Computed values

Task: estimate the PBEsol result for BP (Fm-3m).
Answer: energy of formation 0.55 eV per atom
In experiments on BP (cubic, F-43m), the formation enthalpy is -115.5 kJ/mol (298 K).

Q: What does PBEsol with the coupling to phonons give for tetragonal AcInLa2 (P4/mmm)?
A: The Sommerfeld coefficient γ is 35.39 mJ/(mol K²).

Q: What does r2SCAN+rVV10, averaged at 300 K give for monoclinic Br2Hg3 (C2/m)?
A: The mean hole mass is 1.45 mₑ.

Q: What does HSE06 give for hexagonal SiSrZn (P63/mmc)?
A: The net moment is 0.00 μB per atom.